First-principles data

r²SCAN and r²SCAN+rVV10 gives scandium oxide bromide (Pmmn) a static dielectric constant ε0 of 8.8.

DFT (r2SCAN) gives Ba4RhSbO8 (Cmmm) a phonon cutoff frequency of 740 cm^-1, a phonon band center of 272 cm^-1, a TD derived from the average phonon frequency of 521 K, a largest gap in the phonon spectrum of 8 cm^-1, a zero-point vibrational energy of 50.5 meV atom⁻¹ and a specific heat at constant volume at 298 K of 0.327 kJ/(kg K).